Calculated properties

* Ir2Mg (#12): DFT-r2SCAN calculated E_g^SOC 0.00 eV
* ZrAu2 (I4/mmm): DFT-r2SCAN calculated E_g^SOC 0.00 eV
* NbSTa (#129): DFT-r2SCAN calculated E_g^SOC 0.00 eV
* Gd3Pt (#62): DFT-r2SCAN calculated E_g^SOC 0.00 eV
* HfAsTe (Immm): DFT-r2SCAN calculated E_g^SOC 0.00 eV
* Bi16O56RuTi14W (#5): DFT-HSE06 calculated E_g^SOC 1.15 eV
* Al2Au2BaCa (#164): DFT-r2SCAN calculated E_g^SOC 0.00 eV
* La0.5Y0.5VO4 (#141), random substitutional alloy: DFT-HSE06 calculated E_g^SOC 4.52 eV, calculated band gap bowing parameter 0.13 eV
* PdSn2Ti8 (#12): DFT-r2SCAN calculated E_g^SOC 0.00 eV
* Zr6Pt7Ga16 (Fm-3m): DFT-r2SCAN calculated E_g^SOC 0.00 eV
* Cu4AuAl (C2/m): DFT-r2SCAN calculated E_g^SOC 0.00 eV
* InPAs (51.1% As) (#216), random substitutional alloy: DFT-HSE06 calculated E_g^SOC 0.82 eV, calculated band gap bowing parameter 0.10 eV
* Zr0.743Ce0.257O2 (#225), random substitutional alloy: DFT-HSE06 calculated E_g^SOC 3.54 eV
* MoS6Se2Ta3 (#44): r²SCAN+rVV10 calculated E_g^SOC 0.00 eV
* La4Sn2Bi (I-42d): DFT-r2SCAN calculated E_g^SOC 0.00 eV
* (Y0.25Sc0.75)2O3 (#206), random substitutional alloy: DFT-HSE06 calculated E_g^SOC 5.75 eV, calculated direct gap E_g^dir 5.77 eV
* LuSn2Zn (#129): DFT-r2SCAN calculated E_g^SOC 0.00 eV
* Mg8RhSn2 (#71): DFT-r2SCAN calculated E_g^SOC 0.00 eV
* O6Te2Tl (#227): DFT-HSE06 calculated E_g^SOC 0.00 eV
* Al1.875As0.125O3 (R-3c), random alloy: DFT-HSE06 (remark: The semilocal gap was 0.10 eV narrower at other k-points than at the end members' valleys, so the gap is too wide by about that) calculated E_g^SOC 5.03 eV
* AsCa4Sn (#123): DFT-r2SCAN calculated E_g^SOC 0.00 eV
* Y0.25Sc0.75VO4 (#88), random substitutional alloy: DFT-HSE06 calculated E_g^SOC 4.06 eV, calculated band gap bowing parameter 0.11 eV
* Rb2S6U3 (#12): r²SCAN+rVV10 calculated E_g^SOC 0.00 eV
* AgAu3Bi4Sr2 (#115): r²SCAN+rVV10 calculated E_g^SOC 0.00 eV